Calculated properties

DFT-LDA gives Mg8Se5S3 in I4/mmm a formation energy referenced to the Fm-3m phases of MgS and MgSe of 19.64 meV/atom.